Calculated properties

With MACE-MPA-0+D3(BJ) (machine-learned potential), we obtain for tetragonal TeI2 (P42/mnm) a cell volume of 284.1 Å³ and a number of formula units Z of 2. With GGA-PBE, we obtain for rhombohedral lead cadmium telluride (PbCdTe2) (R3m) a cell volume (hexagonal axes, 12 atoms) of 504.9 Å³. Calculations on monoclinic magnesium aluminum sulfide (MgAl2S4) (P21/m) with r²SCAN yield a cell volume (14 atoms) of 294.0 Å³. Calculations on triclinic cesium nickel vanadium oxide (Cs4NiVO6) (P-1) with r2SCAN+U yield a cell volume (Z = 2) of 577.2 Å³ and a volume per atom of 24.05 Å³.